Crystal	Space group	Method	Remark	d ln M/d ln V	Bulk modulus B [GPa]
Ni3Ir2	R-3m	r²SCAN	-	1.64	260
YZrS3	Pnma	r²SCAN	-	1.44	92.2
MnGeO	Pmn2$_{1}$, #31	r²SCAN	-	0.56	92.8
FePt$_{5}$Ga$_{2}$	Cmmm, #65	r²SCAN	-	0.37	220
EuZnSn	Pnma	r²SCAN	-	-0.03	49.7
V$_{3}$Cr$_{3}$Mn$_{2}$	Pmmm, #47	r²SCAN	-	2.21	103
Cu$_{2}$NiTi$_{3}$S$_{8}$	R-3m, #166	r²SCAN	-	0.48	96.9
Lu$_{2}$CoB$_{6}$	Pbam, #55	r²SCAN	-	1.82	192
Ti$_{5}$NbAl$_{4}$	P4/mmm, #123	r²SCAN	-	3.81	114
Ca2CoZrO6	P21/c	r2SCAN+U	-	1.79	179
FePd6Cu	P4/mmm	r²SCAN	-	0.43	180
Y$_{3}$GeO$_{7}$	C222$_{1}$, #20	r²SCAN	-	0.19	159
CoMn$_{2}$FeN$_{4}$	I-4, #82	r²SCAN	-	1.27	168
ScZrTi$_{2}$Bi$_{2}$	I4mm, #107	r²SCAN	-	2.34	90.7
Co$_{7}$Rh	P-6m2, #187	r²SCAN	-	0.70	221
TaNi$_{2}$Au	I-4m2, #119	r²SCAN	-	12.3	226
Fe$_{5}$Co$_{6}$Ga	Immm, #71	r²SCAN	-	0.31	203
RhSnIrO$_{6}$	P4$_{2}$nm, #102	r²SCAN	-	1.09	240
PrVGe$_{3}$	P6$_{3}$/mmc, #194	r²SCAN	4f moments left out	2.22	91.1
Ca$_{3}$RuN$_{3}$	Cmcm, #63	r²SCAN	-	0.42	94.4
TaVFe	Imma	r²SCAN	-	3.14	197
Y$_{4}$Fe$_{3}$C$_{5}$	C2/m, #12	r²SCAN	-	1.31	110
BaSr$_{2}$Ca$_{9}$	P4/mmm, #123	r²SCAN	-	3.06	15.2
Co2NiGe2	Pmma	r²SCAN	-	3.91	190
Zr$_{2}$PdCu	Amm2, #38	r²SCAN	-	1.31	134
Mg$_{3}$MnCo$_{8}$	R3m, #160	r²SCAN	-	0.48	137
SrNbV$_{2}$O$_{8}$	P-3m1, #164	r2SCAN+U	-	0.33	75.2
Mn$_{2}$InO$_{5}$	Cmcm, #63	r2SCAN+U	-	0.49	152
Fe$_{2}$Pd$_{6}$Cu	Fmmm, #69	r²SCAN	-	0.15	175
HoMn$_{6}$Ge$_{6}$	P6/mmm, #191	r²SCAN	4f moments left out	1.02	134
Ti$_{10}$Ga$_{6}$N	P-31m, #162	r²SCAN	-	1.41	133
Gd$_{2}$Pt	Pnma, #62	r²SCAN	-	0.13	70.0